Calculated properties

Q: What does HISS give for the (010) face of ordered Cd0.8Hg0.2S0.6Te0.4 (Cm, monoclinic) (8.6 Å slab)?
A: The theoretical band gap is 2.54 eV.